tetragonal NaBaP (P4/nmm) by PET-OMat-S (machine-learned potential) => VRH shear modulus G 18.92 GPa, Hill Young's modulus E$_{H}$ 47.38 GPa, elastic constant C$_{11}$ 62.57 GPa, elastic constant C$_{12}$ 14.41 GPa, elastic constant C$_{13}$ 21.72 GPa, elastic constant C$_{33}$ 46.99 GPa
rhombohedral ordered Lu$_{2}$Si$_{0.5}$Ge$_{1.5}$O$_{7}$ (R$\bar{3}$m) by MACE-MPA-0 (machine-learned potential) => VRH shear modulus G 114.9 GPa, Hill Young's modulus E$_{H}$ 291.0 GPa, elastic constant C$_{11}$ 353.4 GPa, elastic constant C$_{12}$ 128.7 GPa, elastic constant C$_{13}$ 132.3 GPa, elastic constant C$_{33}$ 372.7 GPa
rhombohedral Sc$_{6}$C$_{3}$N$_{2}$ (R$\bar{3}$m) by DFT (r2SCAN) => VRH shear modulus G 47.44 GPa, Hill Young's modulus E$_{H}$ 126.2 GPa, elastic constant C$_{11}$ 181.8 GPa, elastic constant C$_{12}$ 112.0 GPa, elastic constant C$_{13}$ 92.22 GPa, elastic constant C$_{33}$ 163.9 GPa
orthorhombic Ti$_{2}$Pd$_{2}$GaSb (Ama2) by PET-OMat-S (machine-learned potential) => VRH shear modulus G 51.08 GPa, Hill Young's modulus E$_{H}$ 134.9 GPa, highest zone-center phonon frequency of the computed cell 277.2 cm⁻¹, relative energy vs. I$\bar{4}$2d ordering -0.590 meV/atom, ν$_{H}$ 0.321, v$_{L}$ (polycrystal) 5.141 km/s
orthorhombic MgInAlO$_{4}$ (Imma) by MACE-MPA-0 (machine-learned potential) => VRH shear modulus G 76.07 GPa, Hill Young's modulus E$_{H}$ 196.5 GPa, ν$_{H}$ 0.292, v$_{L}$ (polycrystal) 7.380 km/s, speed of sound (shear waves, polycrystal) 4.001 km/s, elastic Debye temperature θ$_{D}$ 589.1 K
monoclinic Ba$_{2}$PdPtTe$_{2}$ (Pc) by SevenNet-l3i5 (machine-learned potential) => VRH shear modulus G 20.11 GPa, Hill Young's modulus E$_{H}$ 54.30 GPa, highest zone-center phonon frequency of the computed cell 135.0 cm⁻¹, mixing enthalpy with respect to I41md BaPdTe and I41md BaPtTe 7.715 meV/atom, ν$_{H}$ 0.350, v$_{L}$ (polycrystal) 3.385 km/s
YNbN2 (P3m1), P3m1 order with 12% unlike pairs by MACE-MPA-0 (machine-learned potential) => VRH shear modulus G 126.2 GPa, Hill Young's modulus E$_{H}$ 319.9 GPa, highest zone-center phonon frequency of the computed cell 618.0 cm⁻¹, relative energy vs. P63/mmc ordering 172.4 meV/atom, ν$_{H}$ 0.268, v$_{L}$ (polycrystal) 7.564 km/s
Ga5N2PSb2 (R3m) by PET-MAD-S 1.6 (machine-learned potential) => VRH shear modulus G 25.48 GPa, Hill Young's modulus E$_{H}$ 68.50 GPa, elastic constant C$_{11}$ 92.56 GPa, elastic constant C$_{12}$ 58.80 GPa, elastic constant C$_{13}$ 53.22 GPa, elastic constant C$_{33}$ 158.0 GPa
monoclinic LiSeSbS (Pm) by DFT (r2SCAN) => VRH shear modulus G 16.94 GPa, Hill Young's modulus E$_{H}$ 41.79 GPa, ν$_{H}$ 0.233, v$_{L}$ (polycrystal) 3.395 km/s, speed of sound (shear waves, polycrystal) 2.003 km/s, elastic Debye temperature θ$_{D}$ 230.5 K
MgZn2AsClI2 (Pm, no. 6) by DFT-PBEsol => VRH shear modulus G 11.25 GPa, Hill Young's modulus E$_{H}$ 29.23 GPa, highest zone-center phonon frequency of the computed cell 302.6 cm⁻¹, mixing enthalpy with respect to Pm Zn$_{3}$AsClI$_{2}$ and Pm Mg$_{3}$AsClI$_{2}$ -39.87 meV/atom, ν$_{H}$ 0.300, v$_{L}$ (polycrystal) 3.055 km/s
K2Li4BiAs (Pmm2) by Hartree-Fock => VRH shear modulus G 10.51 GPa, Hill Young's modulus E$_{H}$ 26.11 GPa, highest zone-center phonon frequency of the computed cell 428.1 cm⁻¹, mixing enthalpy with respect to Pmmn KLi$_{2}$Bi and Pmmn KLi$_{2}$As 12.79 meV/atom, ν$_{H}$ 0.242, v$_{L}$ (polycrystal) 3.306 km/s
monoclinic PtAgO$_{2}$ (P2/m) by MACE-MPA-0 (machine-learned potential) => VRH shear modulus G 28.55 GPa, Hill Young's modulus E$_{H}$ 77.61 GPa, ν$_{H}$ 0.359, v$_{L}$ (polycrystal) 3.643 km/s, speed of sound (shear waves, polycrystal) 1.707 km/s, elastic Debye temperature θ$_{D}$ 236.3 K
As4SeS2 (R-3m) by rVV10 => VRH shear modulus G 25.66 GPa, Hill Young's modulus E$_{H}$ 64.75 GPa, elastic constant C$_{11}$ 107.1 GPa, elastic constant C$_{12}$ 37.98 GPa, elastic constant C$_{13}$ 29.90 GPa, elastic constant C$_{33}$ 43.35 GPa
Zr4CdGa (I422) by MACE-MPA-0 (machine-learned potential) => VRH shear modulus G 27.41 GPa, Hill Young's modulus E$_{H}$ 74.56 GPa, elastic constant C$_{11}$ 120.5 GPa, elastic constant C$_{12}$ 96.27 GPa, elastic constant C$_{13}$ 66.56 GPa, elastic constant C$_{33}$ 109.3 GPa
tetragonal Ti$_{2}$AgIn (P4/mmm) by SevenNet-l3i5 (machine-learned potential) => VRH shear modulus G 31.06 GPa, Hill Young's modulus E$_{H}$ 84.77 GPa, elastic constant C$_{11}$ 124.2 GPa, elastic constant C$_{12}$ 96.81 GPa, elastic constant C$_{13}$ 91.51 GPa, elastic constant C$_{33}$ 131.6 GPa
cubic Cs$_{2}$CaCdBr$_{6}$ (Fm$\bar{3}$m) by PET-MAD-S 1.6 (machine-learned potential) => VRH shear modulus G 11.88 GPa, Hill Young's modulus E$_{H}$ 30.50 GPa, elastic constant C$_{11}$ 41.86 GPa, elastic constant C$_{12}$ 14.27 GPa, elastic constant C$_{44}$ 10.76 GPa, ν$_{H}$ 0.283
ZrCuPdAl (F-43m) by PET-MAD-S 1.6 (machine-learned potential) => VRH shear modulus G 38.21 GPa, Hill Young's modulus E$_{H}$ 105.2 GPa, elastic constant C$_{11}$ 181.9 GPa, elastic constant C$_{12}$ 121.8 GPa, elastic constant C$_{44}$ 44.91 GPa, ν$_{H}$ 0.376
beta-cristobalite SiO$_{2}$ (I$\bar{4}$2d) by WC => VRH shear modulus G 27.60 GPa, Hill Young's modulus E$_{H}$ 62.18 GPa, elastic constant C$_{11}$ 75.03 GPa, elastic constant C$_{12}$ -25.04 GPa, elastic constant C$_{13}$ 22.61 GPa, elastic constant C$_{33}$ 84.77 GPa; vs lab value: SiO2 (amorphous): Young's modulus 70 GPa (293 K); SiO2 (amorphous, fused quartz): shear modulus 31 GPa (293 K)
tetragonal ordered In$_{0.4}$Ga$_{0.2}$Al$_{0.4}$N (I$\bar{4}$m2) by PET-MAD-S 1.6 (machine-learned potential) => VRH shear modulus G 88.99 GPa, Hill Young's modulus E$_{H}$ 228.1 GPa, elastic constant C$_{11}$ 323.9 GPa, elastic constant C$_{12}$ 56.15 GPa, elastic constant C$_{13}$ 140.7 GPa, elastic constant C$_{33}$ 241.7 GPa
hexagonal ScHf$_{2}$B$_{6}$ (P6/mmm) by PET-OMat-S (machine-learned potential) => VRH shear modulus G 233.4 GPa, Hill Young's modulus E$_{H}$ 517.6 GPa, elastic constant C$_{11}$ 562.0 GPa, elastic constant C$_{12}$ 36.88 GPa, elastic constant C$_{13}$ 92.91 GPa, elastic constant C$_{33}$ 422.5 GPa
orthorhombic BaLiAs (Cmcm) by PET-MAD-S 1.6 (machine-learned potential) => VRH shear modulus G 18.20 GPa, Hill Young's modulus E$_{H}$ 45.23 GPa, highest zone-center phonon frequency of the computed cell 609.0 cm⁻¹, ν$_{H}$ 0.243, v$_{L}$ (polycrystal) 3.720 km/s, speed of sound (shear waves, polycrystal) 2.168 km/s
monoclinic C$_{4}$H$_{6}$O$_{4}$ (P2$_{1}$/c) by r2SCAN+D3(BJ) => VRH shear modulus G 5.24 GPa, Hill Young's modulus E$_{H}$ 13.68 GPa, ν$_{H}$ 0.306
tetragonal Nb$_{5}$Cd$_{2}$ (I4/mmm) by PET-OMat-S (machine-learned potential) => VRH shear modulus G 28.27 GPa, Hill Young's modulus E$_{H}$ 77.84 GPa, elastic constant C$_{11}$ 167.3 GPa, elastic constant C$_{12}$ 88.05 GPa, elastic constant C$_{13}$ 86.32 GPa, elastic constant C$_{33}$ 113.9 GPa
monoclinic Zn$_{6}$Te$_{5}$Se (Cm) by Stillinger-Weber (force field) => VRH shear modulus G 23.84 GPa, Hill Young's modulus E$_{H}$ 63.19 GPa, highest zone-center phonon frequency of the computed cell 302.1 cm⁻¹, ν$_{H}$ 0.325, v$_{L}$ (polycrystal) 4.052 km/s, speed of sound (shear waves, polycrystal) 2.061 km/s